formula; symmetry; case; method; Gd Mössbauer isomer shift with respect to a source in SmPd3 [mm/s]; gadolinium nuclear quadrupole coupling e²Qq [mm/s]; principal EFG component Vzz at the Gd site [×10²¹ V/m²]; EFG asymmetry parameter η at the Gd site
GdInI6; #5; 155Gd Mössbauer spectrum; r2SCAN+rVV10; 0.51; 0.38; 0.87; 0.48
GdYCu2O2Te2; P4mm; 155Gd Mössbauer spectrum; r2SCAN; 0.54; 6.79; 15.4; 0.00